Simulation summary

La$_{3}$GdO (lanthanum gadolinium oxide) (Pm-3m, #221) | r2SCAN+rVV10 | ratio of absorption cross-section to particle volume for a small sphere suspended in water at wavelengths of 400 to 700 nm 20 μm²/μm³ | ratio of absorption cross-section to particle volume for a small sphere suspended in water at wavelengths of 700 to 1350 nm 4.2 μm²/μm³
V4C3 (Cmmm) | r2SCAN meta-GGA | ratio of absorption cross-section to particle volume for a small sphere suspended in water at wavelengths of 400 to 700 nm 14 μm²/μm³ | ratio of absorption cross-section to particle volume for a small sphere suspended in water at wavelengths of 700 to 1350 nm 4.8 μm²/μm³
Cd2OS (P3m1) | r2SCAN meta-GGA | ratio of absorption cross-section to particle volume for a small sphere suspended in water at wavelengths of 400 to 700 nm 5.5 μm²/μm³ | ratio of absorption cross-section to particle volume for a small sphere suspended in water at wavelengths of 700 to 1350 nm 2.5 μm²/μm³
LaYIr2Ga2 (P-3m1) | r2SCAN meta-GGA | ratio of absorption cross-section to particle volume for a small sphere suspended in water at wavelengths of 400 to 700 nm 16 μm²/μm³ | ratio of absorption cross-section to particle volume for a small sphere suspended in water at wavelengths of 700 to 1350 nm 6.4 μm²/μm³
W7Cr (R-3m) | r2SCAN meta-GGA | ratio of absorption cross-section to particle volume for a small sphere suspended in water at wavelengths of 400 to 700 nm 10 μm²/μm³ | ratio of absorption cross-section to particle volume for a small sphere suspended in water at wavelengths of 700 to 1350 nm 4.9 μm²/μm³
intermetallic Hf$_{2}$MoZn (P4/mmm, #123) | r2SCAN meta-GGA | ratio of absorption cross-section to particle volume for a small sphere suspended in water at wavelengths of 400 to 700 nm 11 μm²/μm³ | ratio of absorption cross-section to particle volume for a small sphere suspended in water at wavelengths of 700 to 1350 nm 6.1 μm²/μm³
Ba$_{7}$Ir$_{12}$B$_{12}$ (barium iridium boride) (R-3m, #166) | r2SCAN meta-GGA | ratio of absorption cross-section to particle volume for a small sphere suspended in water at wavelengths of 400 to 700 nm 12 μm²/μm³ | ratio of absorption cross-section to particle volume for a small sphere suspended in water at wavelengths of 700 to 1350 nm 4.9 μm²/μm³
intermetallic Y$_{3}$Ru$_{3}$Ga$_{8}$ (Immm, #71) | r2SCAN meta-GGA | ratio of absorption cross-section to particle volume for a small sphere suspended in water at wavelengths of 400 to 700 nm 14 μm²/μm³ | ratio of absorption cross-section to particle volume for a small sphere suspended in water at wavelengths of 700 to 1350 nm 5.5 μm²/μm³
NiAsTe (Pmn2$_{1}$, #31) | r2SCAN meta-GGA | ratio of absorption cross-section to particle volume for a small sphere suspended in water at wavelengths of 400 to 700 nm 12 μm²/μm³ | ratio of absorption cross-section to particle volume for a small sphere suspended in water at wavelengths of 700 to 1350 nm 5.2 μm²/μm³
ZrFeP (zirconium iron phosphide) (P4/nmm, #129) | r2SCAN meta-GGA | ratio of absorption cross-section to particle volume for a small sphere suspended in water at wavelengths of 400 to 700 nm 15 μm²/μm³ | ratio of absorption cross-section to particle volume for a small sphere suspended in water at wavelengths of 700 to 1350 nm 4.2 μm²/μm³
intermetallic NbSn$_{5}$ (Pmma, #51) | r2SCAN meta-GGA | ratio of absorption cross-section to particle volume for a small sphere suspended in water at wavelengths of 400 to 700 nm 8.5 μm²/μm³ | ratio of absorption cross-section to particle volume for a small sphere suspended in water at wavelengths of 700 to 1350 nm 2.5 μm²/μm³
Zr2TiZn5 (I4/mmm) | r2SCAN meta-GGA | ratio of absorption cross-section to particle volume for a small sphere suspended in water at wavelengths of 400 to 700 nm 14 μm²/μm³ | ratio of absorption cross-section to particle volume for a small sphere suspended in water at wavelengths of 700 to 1350 nm 4.9 μm²/μm³
RhInSn (I4/mmm) | r2SCAN meta-GGA | ratio of absorption cross-section to particle volume for a small sphere suspended in water at wavelengths of 400 to 700 nm 18 μm²/μm³ | ratio of absorption cross-section to particle volume for a small sphere suspended in water at wavelengths of 700 to 1350 nm 7.3 μm²/μm³
YRhP (P-6m2) | r2SCAN meta-GGA | ratio of absorption cross-section to particle volume for a small sphere suspended in water at wavelengths of 400 to 700 nm 31 μm²/μm³ | ratio of absorption cross-section to particle volume for a small sphere suspended in water at wavelengths of 700 to 1350 nm 4.4 μm²/μm³
intermetallic AgGa (R-3m, #166) | r2SCAN meta-GGA | ratio of absorption cross-section to particle volume for a small sphere suspended in water at wavelengths of 400 to 700 nm 7.2 μm²/μm³ | ratio of absorption cross-section to particle volume for a small sphere suspended in water at wavelengths of 700 to 1350 nm 2.3 μm²/μm³
SrRuIrP2 (I-4m2) | r2SCAN meta-GGA | ratio of absorption cross-section to particle volume for a small sphere suspended in water at wavelengths of 400 to 700 nm 16 μm²/μm³ | ratio of absorption cross-section to particle volume for a small sphere suspended in water at wavelengths of 700 to 1350 nm 5.7 μm²/μm³